* SrGaSnH (P3m1): r2SCAN meta-GGA H NQCC (absolute value) 0.030 MHz, H NQR frequency ν_NQR (highest line) 0.023 MHz
* Ti2Ir3In2 (R-3m): r2SCAN meta-GGA In NQCC (absolute value) 119 MHz, In NQR frequency ν_NQR (highest line) 19.9 MHz
* SrFeRuGe2 (I-4m2): r2SCAN meta-GGA Ge NQCC (absolute value) 34.8 MHz, Ge NQR frequency ν_NQR (highest line) 5.76 MHz
* Ti6CuGa (P4/mmm): r2SCAN meta-GGA Ga NQCC (absolute value) 0.875 MHz, Ga NQR frequency ν_NQR (highest line) 0.460 MHz
* La₂Sc₂O (P4/mmm): r2SCAN meta-GGA O NQCC (absolute value) 1.52 MHz, O NQR frequency ν_NQR (highest line) 0.455 MHz
* Cs2IrOCl5 (Cmcm): r2SCAN+rVV10 O NQCC (absolute value) 0.704 MHz
* Ca2GaSn4 (I4/mmm): r2SCAN meta-GGA Ga NQCC (absolute value) 20.2 MHz, Ga NQR frequency ν_NQR (highest line) 10.1 MHz, main component V_zz of the EFG tensor at Sn -12.9 ×10²¹ V/m², η of the EFG at Sn 1
* KNaAl2O(AsO4)2 (Pnma): r2SCAN meta-GGA Na NQCC (absolute value) 3.07 MHz, Na NQR frequency ν_NQR (highest line) 1.56 MHz
* LaCeO₂Cl₂ (P4mm): r2SCAN+U O NQCC (absolute value) 0.266 MHz, O NQR frequency ν_NQR (highest line) 0.076 MHz
* Sc2Ni2Zn3 (C2/m): r2SCAN meta-GGA Ni NQCC (absolute value) 18.9 MHz, Ni NQR frequency ν_NQR (highest line) 9.56 MHz
* HfPtAl (P-62m): r2SCAN meta-GGA Al NQCC (absolute value) 1.86 MHz, Al NQR frequency ν_NQR (highest line) 0.503 MHz
* LiBaCeSe₃ (Cmcm): r2SCAN+rVV10 Ba NQCC (absolute value) 17.1 MHz, Ba NQR frequency ν_NQR (highest line) 9.02 MHz
* GdNiSb₂ (P4/nmm): r2SCAN meta-GGA Ni NQCC (absolute value) 4.23 MHz, Ni NQR frequency ν_NQR (highest line) 2.12 MHz
* KNaHgTe2 (I-4m2): r2SCAN+rVV10 Na NQCC (absolute value) 0.788 MHz, Na NQR frequency ν_NQR (highest line) 0.394 MHz, main component V_zz of the EFG tensor at Te -38.2 ×10²¹ V/m², η of the EFG at Te 0.42
* La₆AsTe₃S₂ (C2/m): r2SCAN+rVV10 S NQCC (absolute value) 0.196 MHz, S NQR frequency ν_NQR (highest line) 0.100 MHz
* Ca2LaAu2 (P4/mbm): r2SCAN meta-GGA La NQCC (absolute value) 26.5 MHz, La NQR frequency ν_NQR (highest line) 5.67 MHz
* RbMnCr₂O₈ (P-1): r2SCAN+U Mn NQCC (absolute value) 22.6 MHz, Mn NQR frequency ν_NQR (highest line) 6.76 MHz, main component V_zz of the EFG tensor at Cr -1.18 ×10²¹ V/m², η of the EFG at Cr 0.58, Cr NQCC (absolute value) 4.28 MHz, Cr NQR frequency ν_NQR (highest line) 2.26 MHz
* C₁₀H₆ClNO₂ (P2₁/c): r2SCAN+rVV10 Cl NQCC (absolute value) 68.5 MHz, Cl NQR frequency ν_NQR (highest line) 34.3 MHz
* ZrTaPd₄ (Cmmm): r2SCAN meta-GGA Ta NQCC (absolute value) 159 MHz, Ta NQR frequency ν_NQR (highest line) 31.7 MHz
* Ba₂BiAs (Cmcm): r2SCAN+rVV10 Bi NQCC (absolute value) 1202 MHz, Bi NQR frequency ν_NQR (highest line) 200 MHz, main component V_zz of the EFG tensor at As 25.8 ×10²¹ V/m², η of the EFG at As 0.06, As NQCC (absolute value) 194 MHz, As NQR frequency ν_NQR (highest line) 97.0 MHz
* NbVS₄ (Pm): r2SCAN+rVV10 V NQCC (absolute value) 6.11 MHz, V NQR frequency ν_NQR (highest line) 1.26 MHz
* RbSb4F13 (I4/m): r2SCAN+rVV10 Sb NQCC (absolute value) 492 MHz, Sb NQR frequency ν_NQR (highest line) 147 MHz
* CsNa₂Sb (Pmmn): r2SCAN+rVV10 Na NQCC (absolute value) 4.71 MHz, Na NQR frequency ν_NQR (highest line) 2.36 MHz, main component V_zz of the EFG tensor at Sb 5.65 ×10²¹ V/m², η of the EFG at Sb 0.08, Sb NQCC (absolute value) 74.2 MHz, Sb NQR frequency ν_NQR (highest line) 22.2 MHz
* HfNbRu₂ (Pmma): r2SCAN meta-GGA Nb NQCC (absolute value) 3.36 MHz, Nb NQR frequency ν_NQR (highest line) 0.519 MHz